{"formula": "BaAg₂Se₂", "sg": "Pnma, orthorhombic", "xc": "r2SCAN+rVV10", "highest phonon frequency ω_max [cm⁻¹]": 191, "average phonon frequency [cm⁻¹]": 99, "Debye temperature from the mean phonon frequency [K]": 190, "widest phononic band gap [cm⁻¹]": 0, "zero-point energy correction [meV per atom]": 18.4, "gravimetric heat capacity at constant volume (298 K) [J g⁻¹ K⁻¹]": 0.238}
{"formula": "InSbSe", "sg": "Pm", "xc": "r2SCAN+rVV10", "highest phonon frequency ω_max [cm⁻¹]": 221, "highest Γ-point LO phonon wavenumber [cm⁻¹]": 221, "average phonon frequency [cm⁻¹]": 123, "Debye temperature from the mean phonon frequency [K]": 236, "widest phononic band gap [cm⁻¹]": 32, "zero-point energy correction [meV per atom]": 22.8}
{"formula": "SrAg₂GeSe₂S₂", "sg": "C2, monoclinic", "xc": "r2SCAN", "highest phonon frequency ω_max [cm⁻¹]": 398, "highest Γ-point LO phonon wavenumber [cm⁻¹]": 398, "average phonon frequency [cm⁻¹]": 145, "Debye temperature from the mean phonon frequency [K]": 278, "widest phononic band gap [cm⁻¹]": 78, "zero-point energy correction [meV per atom]": 26.9}
{"formula": "CeHf₇O₁₆", "sg": "P1̄, triclinic", "xc": "r2SCAN", "highest phonon frequency ω_max [cm⁻¹]": 780, "highest Γ-point LO phonon wavenumber [cm⁻¹]": 780, "average phonon frequency [cm⁻¹]": 355, "Debye temperature from the mean phonon frequency [K]": 681, "widest phononic band gap [cm⁻¹]": 0, "zero-point energy correction [meV per atom]": 66.0}
{"formula": "RaAl₄S₇", "sg": "Pmn2₁, orthorhombic", "xc": "r2SCAN", "highest phonon frequency ω_max [cm⁻¹]": 555, "average phonon frequency [cm⁻¹]": 260, "Debye temperature from the mean phonon frequency [K]": 499, "widest phononic band gap [cm⁻¹]": 22, "zero-point energy correction [meV per atom]": 48.4, "gravimetric heat capacity at constant volume (298 K) [J g⁻¹ K⁻¹]": 0.457}
{"formula": "ZrRuIrGa", "sg": "F-43m", "xc": "r2SCAN", "remark": "may be too low, without LO-TO splitting", "highest phonon frequency ω_max [cm⁻¹]": 287}
{"formula": "CuAl", "sg": "Pnma, orthorhombic", "xc": "r2SCAN", "highest phonon frequency ω_max [cm⁻¹]": 356, "average phonon frequency [cm⁻¹]": 209, "Debye temperature from the mean phonon frequency [K]": 401, "widest phononic band gap [cm⁻¹]": 0, "zero-point energy correction [meV per atom]": 38.8, "gravimetric heat capacity at constant volume (298 K) [J g⁻¹ K⁻¹]": 0.501}
{"formula": "Fe₂Al₅", "sg": "P6₃/mmc, hexagonal", "xc": "r2SCAN", "remark": "has imaginary modes; may be too low, without LO-TO splitting", "highest phonon frequency ω_max [cm⁻¹]": 441}
{"formula": "KSnAs", "sg": "P63mc", "xc": "r2SCAN+rVV10", "highest phonon frequency ω_max [cm⁻¹]": 223, "average phonon frequency [cm⁻¹]": 123, "Debye temperature from the mean phonon frequency [K]": 237, "widest phononic band gap [cm⁻¹]": 20, "zero-point energy correction [meV per atom]": 22.9, "gravimetric heat capacity at constant volume (298 K) [J g⁻¹ K⁻¹]": 0.310}
{"formula": "Gd₃CuGeS₇", "sg": "P6₃, hexagonal", "xc": "r2SCAN", "highest phonon frequency ω_max [cm⁻¹]": 435, "highest Γ-point LO phonon wavenumber [cm⁻¹]": 435, "average phonon frequency [cm⁻¹]": 200, "Debye temperature from the mean phonon frequency [K]": 384, "widest phononic band gap [cm⁻¹]": 39, "zero-point energy correction [meV per atom]": 37.2}
{"formula": "Zr₆Pd₇Al₁₆", "sg": "Fm3̄m, cubic", "xc": "r2SCAN", "highest phonon frequency ω_max [cm⁻¹]": 388, "average phonon frequency [cm⁻¹]": 221, "Debye temperature from the mean phonon frequency [K]": 424, "widest phononic band gap [cm⁻¹]": 22, "zero-point energy correction [meV per atom]": 41.1, "gravimetric heat capacity at constant volume (298 K) [J g⁻¹ K⁻¹]": 0.377}